Simulation summary

monoclinic manganese selenide (Mn3Se4) (C2/m) | r²SCAN | unit cell volume (Z = 2) 296.2 Å³
Au3PSe4 (Pmn21) | AM05 | unit cell volume (Z = 2) 376.2 Å³ | volume per atom 23.51 Å³
rhombohedral sodium platinum sulfide (NaPt2S3) (R-3m) | r²SCAN+SOC | unit cell volume (hexagonal axes) 743.1 Å³ | number of formula units Z 6
tetragonal sodium lithium tantalum selenide (NaLi2TaSe4) (I-42m) | r²SCAN | unit cell volume (16 atoms) 431.4 Å³
hexagonal zinc nickel silicide (Zn2NiSi) (P6_3/mmc) | GGA-PBEsol | unit cell volume 103.9 Å³ | number of atoms in the cell 8 | volume per atom 12.98 Å³
hexagonal strontium zirconium nickel arsenide (SrZrNi2As2) (P6_3/mmc) | r²SCAN | unit cell volume 222.5 Å³ | number of formula units Z 2 | volume per atom 18.54 Å³
rhombohedral thallium scandium oxide (Tl7Sc9O24) (R-3) | r²SCAN | unit cell volume (hexagonal axes, Z = 3) 1584 Å³
tetragonal Zr-Co-Rh compound Zr5Co2Rh (I4/mcm) | r²SCAN | unit cell volume 587.5 Å³ | number of atoms in the cell 32
rhombohedral barium gold nitride (Ba2AuN) (R3m) | MS-B86bl | unit cell volume (hexagonal axes) 344.0 Å³ | number of formula units Z 3
211 MAX phase Hf2AlC | optB88-vdW | unit cell volume 133.4 Å³ | number of atoms in the cell 8
monoclinic Pt-Au compound Pt3Au (C2/c) | EAM (force field) | unit cell volume (16 atoms) 258.7 Å³
Mn2FeGa (Fm-3m) | MACE-MPA-0 (machine-learned potential) | unit cell volume (Z = 4) 201.3 Å³
tetragonal AgTeCl2F4 (I4/mmm) | PET-MAD-S 1.6 (machine-learned potential) | unit cell volume (Z = 2) 370.3 Å³
NaIn2GaBr4 (P2/m) | MACE-MPA-0 (machine-learned potential) | unit cell volume 273.1 Å³ | number of atoms in the cell 8 | volume per atom 34.13 Å³
tetragonal lead hafnium titanium oxide (Pb2HfTiO6) (I4mm) | PBEsol+U | unit cell volume 263.1 Å³ | number of formula units Z 2
wurtzite ZnO (P63mc) | RPBE | unit cell volume (Z = 2) 50.70 Å³ | volume per atom 12.68 Å³
tetragonal Mg-Sc-In compound MgSc3In2 (P4/mmm) | GGA-PBEsol | unit cell volume 130.6 Å³ | number of atoms in the cell 6
orthorhombic cadmium antimonide (Pbca) | BEEF-vdW | unit cell volume 503.2 Å³ | number of atoms in the cell 16
monoclinic SnV6O8F6 (C2/m) | r²SCAN | unit cell volume (42 atoms) 538.0 Å³
Pt2GaGeSe8 (P2/m) | r²SCAN+D4 | unit cell volume 254.4 Å³ | number of atoms in the cell 12
tetragonal Y-Ti-Ru compound Y3TiRu4 (P4/mmm) | LAK | unit cell volume (Z = 1) 153.3 Å³
PbSnSTe (C2/m) | GGA-PBEsol | unit cell volume 451.2 Å³ | number of formula units Z 4
K3PbCu2F9 (P-3m1) | r²SCAN | unit cell volume (Z = 1) 231.3 Å³ | volume per atom 15.42 Å³
tetragonal potassium silver vanadium oxide (KAg2VO4) (I-42m) | GGA-PBEsol | unit cell volume 236.4 Å³ | number of atoms in the cell 16
GeSiO4 (Cmmm) | r²SCAN | unit cell volume (12 atoms) 102.4 Å³
monoclinic Mg2SnSiO6 (Cm) | SevenNet-l3i5 (machine-learned potential) | unit cell volume 242.4 Å³ | number of formula units Z 2
hexagonal lithium sulfide (P6_3/mmc) | PBEsol+D3 | unit cell volume 90.56 Å³ | number of formula units Z 2
trigonal calcium technetium fluoride (CaTcF6) (P312) | GAM | unit cell volume (Z = 1) 123.2 Å³
tetragonal potassium tetrafluoronickelate(II) (I4/mmm) | GGA-PBE | unit cell volume 219.2 Å³ | number of formula units Z 2
monoclinic calcium thallium bromide (CaTl2Br4) (C2/m) | SevenNet-0 (machine-learned potential) | unit cell volume (14 atoms) 513.1 Å³ | volume per atom 36.65 Å³
cubic lead fluoride (Fm-3m) | vdW-DF-cx | unit cell volume 208.0 Å³ | number of formula units Z 4
tetragonal PdGe2O6 (P4_2/mnm) | HSE | unit cell volume (18 atoms) 173.5 Å³ | volume per atom 9.640 Å³